Compound & Symmetry & System & Theory & Remark & Result \\
\hline
SrCr$_2$O$_5$ & No. 11 & - & WC & - & computed E$_g$ 0.0 eV \\
MgRhPdGe & No. 216 & - & r2SCAN & - & electronic DOS at the Fermi energy 0.65 per eV per atom \\
AgSnSbS$_4$ & No. 74 & - & r2SCAN shifted to the HSE06 gap & - & refractive index in the long-wavelength limit 3.03; high-frequency relative permittivity 9.20; refractive index n (λ = 589 nm) 3.15; static electronic birefringence 0.092; Δn at 589 nm 0.278; direct absorption onset at α = 1 μm⁻¹ 1.55 eV \\
Sr$_2$Au & No. 225 & - & PBEsol & - & elastic tensor component C$_{44}$ 1.89 GPa; direction-averaged ω$_p$ 3.528 eV; directionally averaged resistivity–mean free path product 17.69 10⁻¹⁶ Ω m²; Poisson's ratio (Hill) 0.391 \\
SrNbIr & No. 129 & substitutional Zr on the Nb site, substituted fraction x = 1/8 & rev-vdW-DF2 & doubtful: it includes the strain energy of another functional's geometry & substitution energy -0.7 eV \\
Ru$_7$Pt & No. 123 & - & PBEsol & - & V/N 14 A^3/atom \\
Sr2NiCu3Ge4 & P-4m2 & - & r2SCAN & - & real part of the relative permittivity at 633 nm -8.3; ε″(633 nm) 9.0 \\
CaCu3Ga2Ta2O12 & Pn-3 & at 600 K & r2SCAN & - & cubic anharmonicity of the forces at classical thermal amplitudes as a percentage of the harmonic term 21; 4ph percentage of the scattering rate of heat-carrying modes 8; percentage of lattice thermal conductivity from wave-like tunnelling 24 \\
BaAg$_2$SiS$_2$Te$_2$ & No. 5 & ε$_{biax}$ = +1.6% in the (001) plane & WC & - & computed minimum direct band gap 0.895 eV \\
beta-Sn & I41/amd & - & r2SCAN & - & interband part of Im ε(ω) at a photon energy of 3 eV 5.6; interband part of Im ε(ω) at a photon energy of 5 eV 4.2 \\
Zn$_2$TiO$_4$ & No. 95 & O self-interstitial & r2SCAN with HSE06 band edges & - & no. of unpaired electrons for defect charge +2 2; no. of unpaired electrons for defect charge +1 1; no. of unpaired electrons for defect charge 0 0.00; no. of unpaired electrons for defect charge -1 1; no. of unpaired electrons for defect charge -2 0.00 \\
Cs$_3$InSb$_2$ & No. 72 & - & the study of doping limits (r2SCAN+rVV10, against HSE06's band edges) & - & n-type dopability limit below the conduction-band minimum (CBM) 0.18 eV \\
c-Si & - & substitutional Pt dopant next to a substitutional S dopant & HSE06 & - & E$_b$ for $\mathrm{Pt_{Si}}$ (q = 0) + $\mathrm{S_{Si}}$ (q = +2) ⇌ ($\mathrm{Pt_{Si}}$-$\mathrm{S_{Si}}$) (q = +2) (energy released on pairing) 1.28 eV; E$_b$ for $\mathrm{Pt_{Si}}$ (q = 0) + $\mathrm{S_{Si}}$ (q = +1) ⇌ ($\mathrm{Pt_{Si}}$-$\mathrm{S_{Si}}$) (q = +1) (energy released on pairing) 1.53 eV; E$_b$ for $\mathrm{Pt_{Si}}$ (q = -1) + $\mathrm{S_{Si}}$ (q = +1) ⇌ ($\mathrm{Pt_{Si}}$-$\mathrm{S_{Si}}$) (q = 0) (energy released on pairing) 1.69 eV; E$_b$ for $\mathrm{Pt_{Si}}$ (q = -1) + $\mathrm{S_{Si}}$ (q = 0) + e⁻ ⇌ ($\mathrm{Pt_{Si}}$-$\mathrm{S_{Si}}$) (q = -2) (energy released on pairing) 1.68 eV \\
Zr5Mn & Cmmm & - & r2SCAN & - & incompressibility 106 GPa \\
SrPdAg$_4$ & No. 187 & - & r2SCAN & - & lowest ω$_{opt}$(Γ) (< 0 if imaginary) 57.52 cm-1 \\
Sr3Au2Al4 & C2/m & - & r2SCAN & - & interband part of Im ε(ω) at a photon energy of 0.5 eV 48; interband part of Im ε(ω) at a photon energy of 0.75 eV 41; interband part of Im ε(ω) at a photon energy of 1 eV 27; interband part of Im ε(ω) at a photon energy of 1.25 eV 27; interband part of Im ε(ω) at a photon energy of 1.5 eV 21; interband part of Im ε(ω) at a photon energy of 2 eV 6.9 \\
cubic Nb$_3$Pt(100) on 1T-PdTe$_2$(0001), lattice match 2 & - & - & r2SCAN+rVV10 & - & W$_{sep}$ 2.62 J/m2; shortest nearest-neighbour distance across the interface 2.72 Å; Φ(Nb$_3$Pt) − Φ(PdTe$_2$) -1.09 eV \\
AgGaTe$_2$ & No. 216 & - & PBEsol & - & ΔE relative to the P-4m2 configuration 64.96 meV per atom \\
P63/mmc BN(0001) on P63/mmc Ti(0001) & - & - & r2SCAN+rVV10 & an idealized interface; this method failed its lab check & inverse interfacial capacitance density at fixed ionic positions -6.6 m²/F; EOT increase with ions held fixed -2.3 Å \\
Zn$_2$GaTaN$_4$ & No. 31 & - & r2SCAN & - & powder d$_{eff}$ 8.86 pm/V; largest nonlinear optical coefficient d with fundamental and second harmonic polarised in the same direction 15.1 pm/V; Miller coefficient 0.071 pm/V \\
TiSi2-type RuAl$_2$(001) on cubic Li$_2$Se(110) & - & - & r2SCAN+rVV10 with HSE06 band edges & - & valence band offset ΔE$_v$ (positive if lower in Li$_2$Se) 2.65 eV; conduction band offset ΔE$_c$ (positive if lower in Li$_2$Se) -0.44 eV \\
La$_2$MgPdO$_6$ & No. 14 & - & HSE06 & - & high-frequency relative permittivity 5.00; index of refraction 2.24; birefringence 0.025; reflectance R (hν < E$_g$) 0.146; α$_e$ 16.8 Å³ per formula unit \\
ordered Hg$_{0.5}$Zn$_{0.5}$Se & No. 31 & - & r2SCAN + SOC & The undoped crystal's own electrons and holes change the coefficient by 10 μV/K or more up to 10¹⁸ per cm³ at 600 K and up to 10¹⁹ at 900 K, and the second set's often at heavier doping and lower temperature too. Those values, of which some even have their sign reversed, hang on the gap, and on giving electrons and holes the same relaxation time. r2SCAN usually makes a gap too narrow. HSE06 gives these bands a gap of 0.81 eV & intrinsic c-axis thermopower at 300 K -524 μV/K; intrinsic c-axis thermopower at 600 K -273 μV/K; intrinsic c-axis thermopower at 900 K -194 μV/K \\
beta-Si$_3$N$_4$ & - & substitutional O on the N site next to a Si-on-N antisite & HSE06 & some electrons of O_N–Si_N(-4) may be the host's own; O_N–Si_N(-4) may not be converged & total magnetization for charge state q = -4 0 Bohr magnetons \\